DFT results

HSE06 with r2SCAN's spin-orbit shift predicts that SnS on PtS2 has a calculated band gap E$_g$ of the bottom layer of 2.62 eV and a calculated band gap E$_g$ of the top layer of 2.13 eV.